Y$_{2}$MgSe$_{4}$ spinel, conduction electrons | r²SCAN + spin-orbit coupling | thermoelectric power (TEP) at 600 K with doping of 1e+18 per cubic centimetre: -466 uV/K | thermoelectric power (TEP) at 600 K with doping of 1e+19 per cubic centimetre: -272 uV/K | thermoelectric power (TEP) at 600 K with doping of 1e+20 per cubic centimetre: -109 uV/K
triclinic Sr$_{4}$Sn$_{4}$O$_{11}$ (P1), valence-band holes | HSE06 + spin-orbit coupling | thermoelectric power (TEP) at 600 K with doping of 1e+18 per cubic centimetre: 604 uV/K | thermoelectric power (TEP) at 600 K with doping of 1e+19 per cubic centimetre: 406 uV/K | thermoelectric power (TEP) at 600 K with doping of 1e+20 per cubic centimetre: 210 uV/K | thermoelectric power (TEP) at 600 K with doping of 1e+21 per cubic centimetre: 47 uV/K
Zn4KSb3O12 (R3, rhombohedral), n-type carriers | r²SCAN + spin-orbit coupling | thermoelectric power (TEP) at 600 K with doping of 1e+18 per cubic centimetre: -424 uV/K | thermoelectric power (TEP) at 600 K with doping of 1e+19 per cubic centimetre: -232 uV/K | thermoelectric power (TEP) at 600 K with doping of 1e+20 per cubic centimetre: -81 uV/K
hP12-WB$_{2}$, valence-band holes | r²SCAN + spin-orbit coupling (remark: The undoped crystal's own electrons and holes change the coefficient by 10 μV/K or more up to 10²¹ per cm³ at 300 K, up to 10²¹ at 600 K and up to 10²¹ at 900 K, and the second set's often at heavier doping and lower temperature too. Those values, of which some even have their sign reversed, hang on the overlap, and on giving electrons and holes the same relaxation time. r2SCAN can close a real gap) | thermoelectric power (TEP) at 600 K with doping of 1e+18 per cubic centimetre: -5 uV/K | thermoelectric power (TEP) at 600 K with doping of 1e+19 per cubic centimetre: -5 uV/K | thermoelectric power (TEP) at 600 K with doping of 1e+20 per cubic centimetre: -5 uV/K
Mg(HSeO3)2 (P21/c), holes | HSE06 + spin-orbit coupling (remark: The holes are so heavy that they may hop rather than move in bands, which the calculation assumes) | thermoelectric power (TEP) at 600 K with doping of 1e+18 per cubic centimetre: 807 uV/K | thermoelectric power (TEP) at 600 K with doping of 1e+19 per cubic centimetre: 609 uV/K | thermoelectric power (TEP) at 600 K with doping of 1e+20 per cubic centimetre: 410 uV/K | thermoelectric power (TEP) at 600 K with doping of 1e+21 per cubic centimetre: 208 uV/K
hexagonal MoS$_{2}$ (P$\bar{6}$m2), conduction electrons | HSE06 + spin-orbit coupling | thermoelectric power (TEP) at 600 K with doping of 1e+18 per cubic centimetre: -672 uV/K | thermoelectric power (TEP) at 600 K with doping of 1e+19 per cubic centimetre: -475 uV/K | thermoelectric power (TEP) at 600 K with doping of 1e+20 per cubic centimetre: -282 uV/K | thermoelectric power (TEP) at 600 K with doping of 1e+21 per cubic centimetre: -120 uV/K
monoclinic CsNb(PO$_{4}$)$_{2}$ (C2/m), conduction electrons | HSE06 + spin-orbit coupling | thermoelectric power (TEP) at 600 K with doping of 1e+18 per cubic centimetre: -702 uV/K | thermoelectric power (TEP) at 600 K with doping of 1e+19 per cubic centimetre: -504 uV/K | thermoelectric power (TEP) at 600 K with doping of 1e+20 per cubic centimetre: -309 uV/K | thermoelectric power (TEP) at 600 K with doping of 1e+21 per cubic centimetre: -134 uV/K
monoclinic BiN$_{2}$F$_{3}$ (P2$_{1}$/m), valence-band holes | HSE06 + spin-orbit coupling | thermoelectric power (TEP) at 600 K with doping of 1e+18 per cubic centimetre: 762 uV/K | thermoelectric power (TEP) at 600 K with doping of 1e+19 per cubic centimetre: 563 uV/K | thermoelectric power (TEP) at 600 K with doping of 1e+20 per cubic centimetre: 364 uV/K | thermoelectric power (TEP) at 600 K with doping of 1e+21 per cubic centimetre: 163 uV/K
monoclinic SrTi(PO$_{4}$)$_{2}$ (C2/c), valence-band holes | HSE06 + spin-orbit coupling | thermoelectric power (TEP) at 600 K with doping of 1e+18 per cubic centimetre: 815 uV/K | thermoelectric power (TEP) at 600 K with doping of 1e+19 per cubic centimetre: 616 uV/K | thermoelectric power (TEP) at 600 K with doping of 1e+20 per cubic centimetre: 418 uV/K | thermoelectric power (TEP) at 600 K with doping of 1e+21 per cubic centimetre: 220 uV/K
BaSb2Xe5F22 (Fmmm), holes | r²SCAN + spin-orbit coupling (remark: The holes are so heavy that they may hop rather than move in bands, which the calculation assumes) | thermoelectric power (TEP) at 600 K with doping of 1e+18 per cubic centimetre: 698 uV/K | thermoelectric power (TEP) at 600 K with doping of 1e+19 per cubic centimetre: 500 uV/K | thermoelectric power (TEP) at 600 K with doping of 1e+20 per cubic centimetre: 300 uV/K | thermoelectric power (TEP) at 600 K with doping of 1e+21 per cubic centimetre: 79 uV/K
trigonal MgCdTe$_{2}$ (P3m1), valence-band holes | HSE06 + spin-orbit coupling | thermoelectric power (TEP) at 600 K with doping of 1e+18 per cubic centimetre: 631 uV/K | thermoelectric power (TEP) at 600 K with doping of 1e+19 per cubic centimetre: 433 uV/K | thermoelectric power (TEP) at 600 K with doping of 1e+20 per cubic centimetre: 238 uV/K | thermoelectric power (TEP) at 600 K with doping of 1e+21 per cubic centimetre: 76 uV/K
monoclinic Ca$_{5}$P$_{8}$ (C2/m), valence-band holes | HSE06 + spin-orbit coupling | thermoelectric power (TEP) at 600 K with doping of 1e+18 per cubic centimetre: 639 uV/K | thermoelectric power (TEP) at 600 K with doping of 1e+19 per cubic centimetre: 441 uV/K | thermoelectric power (TEP) at 600 K with doping of 1e+20 per cubic centimetre: 250 uV/K | thermoelectric power (TEP) at 600 K with doping of 1e+21 per cubic centimetre: 97 uV/K
orthorhombic KYP$_{2}$O$_{7}$ (Cmcm), valence-band holes | r²SCAN + spin-orbit coupling | thermoelectric power (TEP) at 600 K with doping of 1e+18 per cubic centimetre: 793 uV/K | thermoelectric power (TEP) at 600 K with doping of 1e+19 per cubic centimetre: 595 uV/K | thermoelectric power (TEP) at 600 K with doping of 1e+20 per cubic centimetre: 398 uV/K | thermoelectric power (TEP) at 600 K with doping of 1e+21 per cubic centimetre: 210 uV/K
Rb2LiAlBi2 (Ibam), holes | r²SCAN + spin-orbit coupling (remark: The undoped crystal's own electrons and holes change the coefficient by 10 μV/K or more up to 10¹⁸ per cm³ at 600 K and up to 10¹⁹ at 900 K, and the second set's often at heavier doping and lower temperature too. Those values hang on the gap, and on giving electrons and holes the same relaxation time. r2SCAN usually makes a gap too narrow. HSE06 gives these bands a gap of 0.55 eV) | thermoelectric power (TEP) at 600 K with doping of 1e+18 per cubic centimetre: 489 uV/K | thermoelectric power (TEP) at 600 K with doping of 1e+19 per cubic centimetre: 314 uV/K | thermoelectric power (TEP) at 600 K with doping of 1e+20 per cubic centimetre: 125 uV/K | thermoelectric power (TEP) at 600 K with doping of 1e+21 per cubic centimetre: 54 uV/K
K2SO4 (Pnma), holes | r²SCAN + spin-orbit coupling (remark: The holes are so heavy that they may hop rather than move in bands, which the calculation assumes) | thermoelectric power (TEP) at 600 K with doping of 1e+18 per cubic centimetre: 843 uV/K | thermoelectric power (TEP) at 600 K with doping of 1e+19 per cubic centimetre: 644 uV/K | thermoelectric power (TEP) at 600 K with doping of 1e+20 per cubic centimetre: 446 uV/K | thermoelectric power (TEP) at 600 K with doping of 1e+21 per cubic centimetre: 252 uV/K
monoclinic Y$_{2}$WO$_{6}$, valence-band holes | HSE06 + spin-orbit coupling (remark: The holes are so heavy that they may hop rather than move in bands, which the calculation assumes) | thermoelectric power (TEP) at 600 K with doping of 1e+18 per cubic centimetre: 806 uV/K | thermoelectric power (TEP) at 600 K with doping of 1e+19 per cubic centimetre: 608 uV/K | thermoelectric power (TEP) at 600 K with doping of 1e+20 per cubic centimetre: 410 uV/K | thermoelectric power (TEP) at 600 K with doping of 1e+21 per cubic centimetre: 214 uV/K
Rb2TeI6 (Fm-3m), holes | r²SCAN + spin-orbit coupling (remark: The undoped crystal's own electrons and holes change the coefficient by 10 μV/K or more up to 10¹⁸ per cm³ at 900 K, and the second set's often at heavier doping and lower temperature too. Those values hang on the gap, and on giving electrons and holes the same relaxation time. r2SCAN usually makes a gap too narrow. HSE06 gives these bands a gap of 1.51 eV) | thermoelectric power (TEP) at 600 K with doping of 1e+18 per cubic centimetre: 720 uV/K | thermoelectric power (TEP) at 600 K with doping of 1e+19 per cubic centimetre: 522 uV/K | thermoelectric power (TEP) at 600 K with doping of 1e+20 per cubic centimetre: 325 uV/K | thermoelectric power (TEP) at 600 K with doping of 1e+21 per cubic centimetre: 133 uV/K
SC16 GaAs, valence-band holes | r²SCAN + spin-orbit coupling (remark: The undoped crystal's own electrons and holes change the coefficient by 10 μV/K or more up to 10¹⁹ per cm³ at 300 K, up to 10¹⁹ at 600 K and up to 10²⁰ at 900 K, and the second set's often at heavier doping and lower temperature too. Those values, of which some even have their sign reversed, hang on the gap, and on giving electrons and holes the same relaxation time. r2SCAN can close a real gap) | thermoelectric power (TEP) at 600 K with doping of 1e+18 per cubic centimetre: -64 uV/K | thermoelectric power (TEP) at 600 K with doping of 1e+19 per cubic centimetre: 40 uV/K | thermoelectric power (TEP) at 600 K with doping of 1e+20 per cubic centimetre: 155 uV/K | thermoelectric power (TEP) at 600 K with doping of 1e+21 per cubic centimetre: 59 uV/K
orthorhombic Sr$_{2}$Pb (Pnma), conduction electrons | r²SCAN + spin-orbit coupling (remark: The undoped crystal's own electrons and holes change the coefficient by 10 μV/K or more up to 10¹⁸ per cm³ at 600 K and up to 10¹⁹ at 900 K, and the second set's often at heavier doping and lower temperature too. Those values hang on the gap, and on giving electrons and holes the same relaxation time. r2SCAN usually makes a gap too narrow. HSE06 gives these bands a gap of 0.12 eV) | thermoelectric power (TEP) at 600 K with doping of 1e+18 per cubic centimetre: -267 uV/K | thermoelectric power (TEP) at 600 K with doping of 1e+19 per cubic centimetre: -266 uV/K | thermoelectric power (TEP) at 600 K with doping of 1e+20 per cubic centimetre: -149 uV/K | thermoelectric power (TEP) at 600 K with doping of 1e+21 per cubic centimetre: -72 uV/K
oxide argyrodite Li$_{6}$O(PO$_{4}$)Br, valence-band holes | HSE06 + spin-orbit coupling (remark: The holes are so heavy that they may hop rather than move in bands, which the calculation assumes) | thermoelectric power (TEP) at 600 K with doping of 1e+18 per cubic centimetre: 894 uV/K | thermoelectric power (TEP) at 600 K with doping of 1e+19 per cubic centimetre: 696 uV/K | thermoelectric power (TEP) at 600 K with doping of 1e+20 per cubic centimetre: 498 uV/K | thermoelectric power (TEP) at 600 K with doping of 1e+21 per cubic centimetre: 298 uV/K
triclinic Na$_{7}$Al$_{3}$O$_{8}$ (P$\bar{1}$), valence-band holes | HSE06 + spin-orbit coupling (remark: The holes are so heavy that they may hop rather than move in bands, which the calculation assumes) | thermoelectric power (TEP) at 600 K with doping of 1e+18 per cubic centimetre: 792 uV/K | thermoelectric power (TEP) at 600 K with doping of 1e+19 per cubic centimetre: 594 uV/K | thermoelectric power (TEP) at 600 K with doping of 1e+20 per cubic centimetre: 395 uV/K | thermoelectric power (TEP) at 600 K with doping of 1e+21 per cubic centimetre: 194 uV/K
orthorhombic K$_{2}$AuP (Cmcm), valence-band holes | r²SCAN + spin-orbit coupling (remark: The undoped crystal's own electrons and holes change the coefficient by 10 μV/K or more up to 10¹⁹ per cm³ at 900 K, and the second set's often at heavier doping and lower temperature too. Those values hang on the gap, and on giving electrons and holes the same relaxation time. r2SCAN usually makes a gap too narrow. HSE06 gives these bands a gap of 1.41 eV) | thermoelectric power (TEP) at 600 K with doping of 1e+18 per cubic centimetre: 743 uV/K | thermoelectric power (TEP) at 600 K with doping of 1e+19 per cubic centimetre: 545 uV/K | thermoelectric power (TEP) at 600 K with doping of 1e+20 per cubic centimetre: 348 uV/K | thermoelectric power (TEP) at 600 K with doping of 1e+21 per cubic centimetre: 160 uV/K
DySBr (Pmmn), electrons | hybrid DFT (HSE06) | thermoelectric power (TEP) at 600 K with doping of 1e+18 per cubic centimetre: -696 uV/K | thermoelectric power (TEP) at 600 K with doping of 1e+19 per cubic centimetre: -500 uV/K | thermoelectric power (TEP) at 600 K with doping of 1e+20 per cubic centimetre: -312 uV/K | thermoelectric power (TEP) at 600 K with doping of 1e+21 per cubic centimetre: -152 uV/K
rhombohedral Ge$_{2}$TeSe (R3m), valence-band holes | HSE06 + spin-orbit coupling | thermoelectric power (TEP) at 600 K with doping of 1e+18 per cubic centimetre: -30 uV/K | thermoelectric power (TEP) at 600 K with doping of 1e+19 per cubic centimetre: 242 uV/K | thermoelectric power (TEP) at 600 K with doping of 1e+20 per cubic centimetre: 122 uV/K | thermoelectric power (TEP) at 600 K with doping of 1e+21 per cubic centimetre: 42 uV/K
rhombohedral LiPF$_{6}$ (R$\bar{3}$), conduction electrons | r²SCAN + spin-orbit coupling | thermoelectric power (TEP) at 600 K with doping of 1e+18 per cubic centimetre: -550 uV/K | thermoelectric power (TEP) at 600 K with doping of 1e+19 per cubic centimetre: -354 uV/K | thermoelectric power (TEP) at 600 K with doping of 1e+20 per cubic centimetre: -169 uV/K | thermoelectric power (TEP) at 600 K with doping of 1e+21 per cubic centimetre: -48 uV/K
orthorhombic BaGeO$_{3}$, conduction electrons | r²SCAN + spin-orbit coupling | thermoelectric power (TEP) at 600 K with doping of 1e+18 per cubic centimetre: -475 uV/K | thermoelectric power (TEP) at 600 K with doping of 1e+19 per cubic centimetre: -280 uV/K | thermoelectric power (TEP) at 600 K with doping of 1e+20 per cubic centimetre: -112 uV/K
tetragonal AgAlGeTe$_{4}$ (I$\bar{4}$), conduction electrons | r²SCAN + spin-orbit coupling (remark: The undoped crystal's own electrons and holes change the coefficient by 10 μV/K or more up to 10¹⁸ per cm³ at 600 K and up to 10¹⁹ at 900 K, and the second set's often at heavier doping and lower temperature too. Those values hang on the gap, and on giving electrons and holes the same relaxation time. r2SCAN usually makes a gap too narrow. HSE06 gives these bands a gap of 0.88 eV) | thermoelectric power (TEP) at 600 K with doping of 1e+18 per cubic centimetre: -437 uV/K | thermoelectric power (TEP) at 600 K with doping of 1e+19 per cubic centimetre: -280 uV/K | thermoelectric power (TEP) at 600 K with doping of 1e+20 per cubic centimetre: -114 uV/K | thermoelectric power (TEP) at 600 K with doping of 1e+21 per cubic centimetre: -62 uV/K
cubic Ca$_{6}$Si$_{2}$O (Fm$\bar{3}$m), conduction electrons | HSE06 + spin-orbit coupling | thermoelectric power (TEP) at 600 K with doping of 1e+18 per cubic centimetre: -461 uV/K | thermoelectric power (TEP) at 600 K with doping of 1e+19 per cubic centimetre: -270 uV/K | thermoelectric power (TEP) at 600 K with doping of 1e+20 per cubic centimetre: -108 uV/K | thermoelectric power (TEP) at 600 K with doping of 1e+21 per cubic centimetre: -57 uV/K
orthorhombic CaTi$_{2}$O$_{5}$ (Pbam), valence-band holes | r²SCAN + spin-orbit coupling | thermoelectric power (TEP) at 600 K with doping of 1e+18 per cubic centimetre: 824 uV/K | thermoelectric power (TEP) at 600 K with doping of 1e+19 per cubic centimetre: 625 uV/K | thermoelectric power (TEP) at 600 K with doping of 1e+20 per cubic centimetre: 427 uV/K | thermoelectric power (TEP) at 600 K with doping of 1e+21 per cubic centimetre: 229 uV/K
monoclinic BaAl$_{4}$O$_{7}$ (C2/c), valence-band holes | r²SCAN + spin-orbit coupling | thermoelectric power (TEP) at 600 K with doping of 1e+18 per cubic centimetre: 712 uV/K | thermoelectric power (TEP) at 600 K with doping of 1e+19 per cubic centimetre: 513 uV/K | thermoelectric power (TEP) at 600 K with doping of 1e+20 per cubic centimetre: 313 uV/K | thermoelectric power (TEP) at 600 K with doping of 1e+21 per cubic centimetre: 100 uV/K
orthorhombic AlPS$_{4}$ (I222), valence-band holes | HSE06 + spin-orbit coupling | thermoelectric power (TEP) at 600 K with doping of 1e+18 per cubic centimetre: 724 uV/K | thermoelectric power (TEP) at 600 K with doping of 1e+19 per cubic centimetre: 525 uV/K | thermoelectric power (TEP) at 600 K with doping of 1e+20 per cubic centimetre: 329 uV/K | thermoelectric power (TEP) at 600 K with doping of 1e+21 per cubic centimetre: 142 uV/K
TlHCO2 (Pnna), electrons | HSE06 + spin-orbit coupling | thermoelectric power (TEP) at 600 K with doping of 1e+18 per cubic centimetre: -601 uV/K | thermoelectric power (TEP) at 600 K with doping of 1e+19 per cubic centimetre: -404 uV/K | thermoelectric power (TEP) at 600 K with doping of 1e+20 per cubic centimetre: -226 uV/K | thermoelectric power (TEP) at 600 K with doping of 1e+21 per cubic centimetre: -107 uV/K